Simulation summary

Within DD-RSH-CAM, an As substitutional on Ge in alpha-Ge<sub>3</sub>N<sub>4</sub> (Wyckoff 6c, x = 0.08, y = 0.51, z = 0) is found to have a (+/-) charge transition level above the VBM of 3.91 eV and a (+/-) charge transition level below the CBM of 0.61 eV.
The Cu interstitial in hafnium iodide (HfI<sub>4</sub>) in C2/c was studied in r2SCAN+rVV10 with HSE06 band edges, where its (+/0) charge transition level above the VBM equals 2.17 eV and its (+/0) charge transition level below the CBM equals 0.69 eV.
Within DD-RSH-CAM, a F-site vacancy in PtOF<sub>2</sub> in Pca2<sub>1</sub> (Wyckoff site 4a, x = 0.15, y = 0.38, z = 0.12) (remark: further charges may be stable) is found to have a (+/0) charge transition level above the VBM of 0.95 eV and a (+/0) charge transition level below the CBM of 2.66 eV.
Within r2SCAN with HSE06 band edges, a Mo substitutional on Nb in niobium oxide (Nb<sub>2</sub>O<sub>5</sub>) in P1 (Wyckoff site 1a, x = 0.71, y = 0.47, z = 0.0) (remark: further charges may be stable) is found to have a (+/0) charge transition level above the VBM of 2.74 eV.
The Li interstitial in calcium germanide (Ca<sub>2</sub>Ge) in Fm-3m was studied in r2SCAN with HSE06 band edges, where its (+/0) charge transition level above the VBM equals 1.01 eV and its (+/0) charge transition level below the CBM equals 0.02 eV.
A S antisite on the Ge site in GeS<sub>2</sub> in P4<sub>2</sub>/nmc was studied in DD-RSH-CAM, where its (-/2-) charge transition level above the VBM equals 1.90 eV and its (-/2-) charge transition level below the CBM equals 0.91 eV.
A Hf-site vacancy adjacent to a F substitutional on O in m-HfO<sub>2</sub> was studied in HSE (remark: the host may rearrange around F_O–v_Hf(0); the host may rearrange around F_O–v_Hf(-1)), where its (0/-) charge transition level above the VBM equals 1.78 eV and its (0/-) charge transition level below the CBM equals 3.91 eV.
A K substitutional on Ba in BaGa<sub>2</sub>Ge<sub>2</sub>O<sub>8</sub> in P2<sub>1</sub>/c was studied in DD-RSH-CAM (remark: further charges may be stable), where its (0/-) charge transition level above the VBM equals 2.80 eV and its (0/-) charge transition level below the CBM equals 5.01 eV.
Within HSE, Cd vacancy in MgCdTe2 in Pmn21 (remark: further charges may be stable) is found to have a (2+/0) charge transition level above the VBM of 0.52 eV, a (2+/0) charge transition level below the CBM of 1.83 eV, a (0/-) charge transition level above the VBM of 0.77 eV, a (0/-) charge transition level below the CBM of 1.58 eV, a (-/2-) charge transition level above the VBM of 0.80 eV and a (-/2-) charge transition level below the CBM of 1.55 eV.
Within r2SCAN+rVV10 with HSE06 band edges, a N substitutional on Te in zinc telluride (ZnTe) in P6<sub>3</sub>mc (Wyckoff site 2b, x = 1/3, y = 2/3, z = 0.47) is found to have a (0/-) charge transition level above the VBM of 0.08 eV and a (0/-) charge transition level below the CBM of 2.24 eV.
A native O interstitial in K<sub>3</sub>(SeO<sub>4</sub>)F in I4/mcm was studied in HSE, where its (+/0) charge transition level above the VBM equals 1.51 eV, its (+/0) charge transition level below the CBM equals 4.70 eV, its (0/-) charge transition level above the VBM equals 4.00 eV, its (0/-) charge transition level below the CBM equals 2.21 eV, its (-/2-) charge transition level above the VBM equals 4.94 eV and its (-/2-) charge transition level below the CBM equals 1.27 eV.
A Te-site vacancy in indium aluminum telluride (InAlTe<sub>3</sub>) in Cc (Wyckoff site 4a, x = 0.39, y = 0.43, z = 0.65) was studied in DD-RSH-CAM (remark: further charges may be stable), where its (2+/0) charge transition level above the VBM equals 0.11 eV, its (2+/0) charge transition level below the CBM equals 1.71 eV, its (0/-) charge transition level above the VBM equals 1.56 eV, its (0/-) charge transition level below the CBM equals 0.27 eV, its (-/2-) charge transition level above the VBM equals 1.68 eV and its (-/2-) charge transition level below the CBM equals 0.15 eV.